PBEsol gives TiTaMo6 (space group Amm2) a volume of the unit cell of 248.4 Å³ and a number of atoms in the cell of 16.